Simulation summary

In3Ga5As7Sb (space group P1, no. 1), Si on the In site (Si(In)) (next to 4 As), 1/6 substitution by PBEsol -> calculated ε(lowest unoccupied) − ε(highest occupied) 0.000 eV